Si0.78C0.22 glass (mass density 2.298 g cm⁻³) by r²SCAN+rVV10 (remark: a learned potential made the glass) => Young modulus 128.686 GPa, mean bond distance 2.192 Å, E_form 0.290 eV atom⁻¹, hydrostatic stress (compression positive) -5.377 GPa